{"compound": "AgInGeS₄", "space_group": "I-4, no. 82", "method": "DFT (r2SCAN)", "total spin moment per formula unit [μB]": 0.00}